r2SCAN+rVV10 run on monoclinic C12H12CdI2N2 (space group C2/c) finished: V_zz at the I nucleus = 20.7 ×10²¹ V/m², EFG asymmetry parameter η at the I site = 0.59, abs(C_Q) for I = 345 MHz, frequency of the uppermost I NQR line = 97.6 MHz
r2SCAN and r2SCAN+rVV10 run on tetragonal cesium silver oxide (CsAgO) (space group I4/mmm) finished: ω_LO,max = 545 cm-1
r²SCAN run on CrNi9Zn2 (space group P4/mmm) finished: logarithmic derivative of the magnetic moment with respect to volume = 1.69, bulk modulus = 193 GPa
r²SCAN run on monoclinic cesium potassium ruthenium oxide (Cs2K2RuO4) (space group C2/m) (remark: without LO-TO splitting) finished: highest-frequency Γ mode without LO–TO splitting = 689 cm-1
r2SCAN+rVV10 run on monoclinic C12H8Ca2O6 (011) (space group P2_1/c), top layer O (out of HO), then H, H (out of HO) and O finished: γ_surf = 0.46 J m⁻²
PET-OMat-S (machine-learned potential) run on Li4Ge4AsP3 (space group R3m) finished: mean atomic volume = 19.1 Å³/atom
a dielectric-dependent hybrid+SOC run on junction between PbGeO3 and PbTiO3 (substrate: CaTiO3(001)) finished: VBO (PbGeO3 − PbTiO3) = -0.476 eV, calculated energy gap of PbGeO3 = 0.847 eV, calculated energy gap of PbTiO3 = 2.16 eV
r²SCAN run on tetragonal Na5NiO2S (space group P4/mmm) finished: wavenumber shift per unit pressure of the highest-lying mode = 11.0 cm-1/GPa, Grüneisen parameter of the highest-frequency mode = 0.63, minimum of −∂ln ω_i/∂ln V over modes with ω_i ≥ 50 cm-1 = 0.12, bulk modulus B = 40 GPa